DFT results

monoclinic Cu2GaSe2S (Cc) by r2SCAN => orbital-resolved DOS at E_F for Cu 3d (eV⁻¹ per Cu atom) 0.57, orbital-resolved DOS at E_F for Ga 4s (eV⁻¹ per Ga atom) 0.011, orbital-resolved DOS at E_F for Ga 4p (eV⁻¹ per Ga atom) 0.045, orbital-resolved DOS at E_F for Se 4p (eV⁻¹ per Se atom) 0.72, orbital-resolved DOS at E_F for S 3p (eV⁻¹ per S atom) 0.21
V2AuGa (P4/mmm) by r2SCAN => orbital-resolved DOS at E_F for V 3d (eV⁻¹ per V atom) 0.49, orbital-resolved DOS at E_F for Au 5d (eV⁻¹ per Au atom) 0.090, orbital-resolved DOS at E_F for Ga 4s (eV⁻¹ per Ga atom) 0.009, orbital-resolved DOS at E_F for Ga 4p (eV⁻¹ per Ga atom) 0.18